Computed values

cubic lanthanum trialuminide (space group Pm-3m) by r2SCAN => Drude plasma energy (mean over directions) 5.670 eV, resistivity times mean free path, ρλ (mean over directions) 14.05 10⁻¹⁶ Ω m², energy relative to the P63/mmc structure 193.2 meV/atom
tetragonal Sn4PdSc (space group I4/mcm) by r2SCAN => electrons per atom (filled shells, Sc 3d) 1.9, band centre from the Fermi level (filled shells, Sc 3d) -1.84 eV, electrons per atom (filled shells, Pd 4d) 9.3, band centre from the Fermi level (filled shells, Pd 4d) -3.62 eV, electrons per atom (filled shells, Sn 5s) 1.5, band centre from the Fermi level (filled shells, Sn 5s) -7.18 eV
Cs3Rb2NaAs2 (space group P3m1) by r2SCAN+rVV10 shifted to the HSE06 gap => refractive index at 589 nm (across c) 2.81, refractive index at 589 nm (along c) 3.71
monoclinic Bi3LaS6 (space group P21/m), neutral bismuth vacancy defect, site 2e at 0.59 0.25 0.15, Bi-rich by r2SCAN+rVV10 => formation energy 3.15 eV
orthorhombic Ni2TaB4 (space group Immm) by HSE06 => volume 8.5 Å³/atom
tetragonal TaYSb (space group P4/nmm), on the lattice of YHfSb by r2SCAN => density of states within about 0.2 eV of the Fermi level 0.615 states/eV per atom, Drude plasma energy (mean over directions) 3.428 eV, Drude plasma energy (in the basal plane) 3.776 eV, Drude plasma energy (along c) 2.598 eV, resistivity times mean free path, ρλ (mean over directions) 20.07 10⁻¹⁶ Ω m², resistivity times mean free path, ρλ (in the basal plane) 16.66 10⁻¹⁶ Ω m²
monoclinic C10H8CoN2S2 (space group C2/c) by r2SCAN+rVV10 => hole mass (along b) 5.4 m_e, hole mass (at 16° from a) 14 m_e
monoclinic Y2Si2S7 (space group C2/m) by r2SCAN => density 2.828 g/cm³, mean distance to the nearest neighbour 2.223 Å, lattice constant a 8.704 Å, lattice constant b 10.80 Å, lattice constant c 5.854 Å, β of the conventional cell 101.9 °